DFT results

According to r2SCAN+rVV10, monolayer HfSe<sub>2</sub> stacked on monolayer PdSe<sub>2</sub> has an E<sub>b</sub> of 14.1 meV/Å^2, an interlayer distance of 3.30 Å and an interface dipole of 0.0334 eV.